Calculated properties

formula & space group & method & result \\
\hline
V$_4$SiTe$_8$ & #216 & PBEsol & volume of the unit cell (52 atoms) 1239 Å³ \\
SrSn$_2$ & #166 & PBEsol & cell volume (hexagonal axes) 589.0 Å³; number of formula units Z 6 \\
CaNiO$_3$ & #182 & r²SCAN+U & unit-cell volume 121.9 Å³; number of atoms in the cell 10 \\
In3Li5O4 & C2/m & PBE & unit-cell volume 365.8 Å³; number of atoms in the cell 24; volume per atom 15.24 Å³ \\
ThFeP$_2$ & #129 & r2SCAN & cell volume 144.6 Å³; number of formula units Z 2 \\
FeNi & R-3m & SevenNet-l3i5 (machine-learned potential) & unit cell volume (hexagonal axes, 6 atoms) 67.54 Å³ \\
BeCdSe2 & Pmc21 & PBEsol & cell volume 174.8 Å³; number of formula units Z 2 \\
BiGaS3 & R3c & PBEsol & unit cell volume (hexagonal axes, 30 atoms) 655.6 Å³ \\